Calculated properties

hafnon (HfSiO₄), Ti-vacancy pair (Ti_Hf–V_Hf) by PBE0 (remark: the host may rearrange around Ti_Hf–v_Hf(+1); the host may rearrange around v_Hf(+1)) -> Eb (Ti_Hf× + V_Hf• ⇌ (Ti_Hf-V_Hf)•, energy cost of separating the pair) 0.68 eV